r²SCAN+U gives Rb2LiCoF6 (Immm) a volume of the conventional unit cell of 272.4 Å³ and a number of formula units Z of 2.
r²SCAN+SOC predicts that HfZrRu2Sb2 (P-4m2) has a cell volume of 124.9 Å³ and a number of formula units Z of 1.
hybrid DFT (HSE06) predicts that Ni4TiGeO8 (F-43m) has a cell volume V (56 atoms) of 567.8 Å³ and a volume per atom of 10.14 Å³.
PBE+D3(BJ) predicts that ZrSn3S8 (P-3m1) has a volume of the unit cell of 268.2 Å³ and a number of formula units Z of 1.
DFT (r2SCAN) predicts that triclinic cupric tungstate has a volume of the conventional unit cell of 133.7 Å³ and a number of atoms in the cell of 12.
r²SCAN+rVV10 predicts that Ca6AsP2I3 (C2/m) has a conventional cell volume (24 atoms) of 710.9 Å³.
mBEEF gives Y3N2 (P-3m1) a volume of the conventional unit cell (5 atoms) of 92.29 Å³.
DFT (PBEsol) predicts that Sb4Al3PAs6 (R3m) (remark: doubtful: it relaxed to a cell whose proportions differ from the given one's by over 8%) has a unit-cell volume (hexagonal axes, Z = 3) of 1170 Å³.
DFT (r2SCAN) gives Mn5F12 (C2/m) a unit cell volume (34 atoms) of 446.8 Å³.
BEEF-vdW predicts that K3SmGa3B12S12I (P6322) has a volume of the conventional unit cell of 1380 Å³ and a number of atoms in the cell of 64.
DFT (r2SCAN) predicts that TiSiO4 (R3m) has a unit cell volume (hexagonal axes) of 1465 Å³ and a number of atoms in the cell of 72.
SevenNet-0 (machine-learned potential) gives Hg2SnSiBi4 (I-4) a cell volume V of 607.8 Å³ and a number of formula units Z of 2.
SevenNet-l3i5 (machine-learned potential) gives LaSiGeNbO8 (I-4m2) a unit cell volume of 301.4 Å³ and a number of atoms in the cell of 24.
r²SCAN+SOC predicts that LaSc2AlN4 (Pmmm) has a volume of the conventional unit cell (8 atoms) of 99.94 Å³.
DFT (r2SCAN) gives Ni2AuZn (P4/mmm) a conventional cell volume of 51.32 Å³ and a number of formula units Z of 1.
DFT (r2SCAN) gives Ni8FeS8 (Fm-3m) a volume of the conventional unit cell (68 atoms) of 998.9 Å³.
PBE+U gives KMn4O8 (C2/m) a volume of the conventional unit cell (26 atoms) of 397.5 Å³.
DFT (r2SCAN) predicts that NaSc3Ga4Hf2N10 (R3m) has a unit cell volume (hexagonal axes, 60 atoms) of 706.8 Å³ and a volume per atom of 11.78 Å³.
DFT (r2SCAN) gives NaAgSe (P63mc) a volume of the unit cell (Z = 2) of 152.7 Å³.
DFT (r2SCAN) predicts that WSi (Pm-3m) has a unit-cell volume (2 atoms) of 28.00 Å³.
DFT (r2SCAN) predicts that Nb4CrSi3 (I4/mcm) has a unit cell volume of 481.2 Å³ and a number of formula units Z of 4.
r²SCAN+rVV10 gives Mg2Sn3Se8 (P213) a unit-cell volume of 1347 Å³ and a number of atoms in the cell of 52.
MACE-MPA-0 (machine-learned potential) predicts that Co2GaAl2 (P3m1) has a cell volume V of 68.65 Å³ and a number of formula units Z of 1.
DFT (PBEsol) predicts that IrCo5Ni (Cmmm) has a unit cell volume (Z = 4) of 306.9 Å³ and a volume per atom of 10.96 Å³.